DFT results

Cs2KMnF6 (Fm-3m)
functional: r²SCAN+U, at 300 K with vibrations
unit cell volume: 760.0 Å³
number of atoms in the cell: 40
volume per atom: 19.00 Å³

Bi2Pb5S8 (Cmcm)
functional: r²SCAN+rVV10
unit cell volume: 1565 Å³
number of atoms in the cell: 60
volume per atom: 26.08 Å³

PtCoTi3 (P21/m)
functional: DFT (r2SCAN)
unit cell volume (10 atoms): 150.3 Å³
volume per atom: 15.03 Å³

SrTeSe2 (P-421m)
functional: r²SCAN+rVV10
unit cell volume (8 atoms): 217.9 Å³

Al6TaTi (C2/m)
functional: DFT (PBEsol)
unit cell volume (16 atoms): 249.3 Å³

Ba2HgAsBi (Cmc21)
functional: DFT (PBEsol)
unit cell volume (Z = 4): 689.1 Å³
volume per atom: 34.46 Å³

Pt4ScLa3 (P4/mmm)
functional: hybrid DFT (HSE06)
unit cell volume: 181.3 Å³
number of formula units Z: 1

fluorite-type SnO2
functional: DFT (PBE)
unit cell volume (12 atoms): 140.8 Å³

Ag3ZnO2 (Pmm2)
functional: DFT (r2SCAN)
unit cell volume: 1048 Å³
number of formula units Z: 12

In4MgLiSr6 (C2/m)
functional: r²SCAN+D3(BJ)
unit cell volume (Z = 2): 805.4 Å³

NiCa2SbO6 (P-1)
functional: r²SCAN+U
unit cell volume: 227.8 Å³
number of formula units Z: 2

AlCuK2F6 (Fm-3m)
functional: DFT (r2SCAN)
unit cell volume: 523.2 Å³
number of atoms in the cell: 40
volume per atom: 13.08 Å³

Ga3Lu (Pm-3m)
functional: DFT (LDA)
unit cell volume (4 atoms): 68.23 Å³

Y5Pb3 (P63/mcm)
functional: optB86b-vdW
unit cell volume: 460.5 Å³
number of formula units Z: 2
volume per atom: 28.78 Å³

Ga2InSc3N6 (P3m1)
functional: DFT (PBEsol)
unit cell volume: 129.7 Å³
number of atoms in the cell: 12

Sc2Sn2Te5 (P-3m1)
functional: DFT (LDA)
unit cell volume: 265.3 Å³
number of formula units Z: 1

TaW6 (I4/mmm)
functional: EAM (force field)
unit cell volume (14 atoms): 225.3 Å³

SnBiLaS5 (P21/m)
functional: r²SCAN+rVV10
unit cell volume (Z = 2): 376.8 Å³
volume per atom: 23.55 Å³

Cu6PtNi (P4/nmm)
functional: SG4
unit cell volume: 187.6 Å³
number of atoms in the cell: 16
volume per atom: 11.73 Å³

Sc3Zr2Al (Cmmm)
functional: DFT (r2SCAN)
unit cell volume: 268.4 Å³
number of atoms in the cell: 12

SnNiSc (P63mc)
functional: SG4
unit cell volume (6 atoms): 105.9 Å³

ScSbSeTe2 (R3m)
functional: PBE+D3(BJ)
unit cell volume (hexagonal axes, 15 atoms): 416.1 Å³
volume per atom: 27.74 Å³

NbIrTi7Hf15O48 (Cmm2)
functional: r²SCANh
unit cell volume: 1693 Å³
number of atoms in the cell: 144
volume per atom: 11.76 Å³

PbAgPr (P63mc)
functional: DFT (r2SCAN)
unit cell volume: 160.5 Å³
number of atoms in the cell: 6
volume per atom: 26.75 Å³